DFT results

r²SCAN+U predicts that trigonal Ba3UZr2O9 (#164) has a first-neighbor distance r(Zr–O) of 2.09 Å, a first-neighbor distance r(U–O) of 2.23 Å and a first-neighbor distance r(Ba–O) of 2.98 Å.

r²SCAN predicts that A15 Ta3Sn has a distance between nearest tantalum atoms of 2.65 Å and a first-neighbor distance r(Ta–Sn) of 2.96 Å.

r²SCAN gives tetragonal Y5GeS4 (#87) a first-neighbor distance r(Y–Ge) of 2.80 Å and a first-neighbor distance r(Y–S) of 2.80 Å.

r²SCAN predicts that tetragonal La3Sc (#139) has a distance between nearest lanthanum atoms of 3.59 Å and a first-neighbor distance r(La–Sc) of 3.59 Å.

r²SCAN predicts that tetragonal TiPd6Au (#123) has a distance between nearest palladium atoms of 2.71 Å, a first-neighbor distance r(Ti–Pd) of 2.73 Å and a first-neighbor distance r(Pd–Au) of 2.80 Å.

r²SCAN gives tetragonal Ni2Pd9Cu (#123) a first-neighbor distance r(Ni–Pd) of 2.70 Å, a distance between nearest palladium atoms of 2.71 Å and a first-neighbor distance r(Pd–Cu) of 2.72 Å.

r²SCAN predicts that cubic Ag6Cu6Sb4SeS12 (#217) has a first-neighbor distance r(Cu–S) of 2.30 Å, a first-neighbor distance r(Ag–S) of 2.46 Å, a first-neighbor distance r(Sb–S) of 2.47 Å and a first-neighbor distance r(Ag–Se) of 2.58 Å.

r²SCAN predicts that CaLaNi6Pd2B2 (P6/mmm) has a first-neighbor distance r(Ni–B) of 2.02 Å, a first-neighbor distance r(Ni–Pd) of 2.63 Å, a first-neighbor distance r(La–Ni) of 2.91 Å and a first-neighbor distance r(Ca–Pd) of 2.96 Å.

r²SCAN+rVV10 predicts that CaPaTaS6 (P-31c) has a first-neighbor distance r(Ta–S) of 2.44 Å, a first-neighbor distance r(Pa–S) of 2.63 Å and a first-neighbor distance r(Ca–S) of 2.84 Å.

r²SCAN gives orthorhombic Cu4Se3S (#31) a first-neighbor distance r(Cu–S) of 2.22 Å and a first-neighbor distance r(Cu–Se) of 2.35 Å.

r²SCAN predicts that Y4AgAu2 (R-3m) has a first-neighbor distance r(Y–Au) of 2.97 Å and a first-neighbor distance r(Y–Ag) of 3.10 Å.

r²SCAN predicts that Mg2HgS3 (Fdd2) has a first-neighbor distance r(Mg–S) of 2.44 Å and a first-neighbor distance r(Hg–S) of 2.56 Å.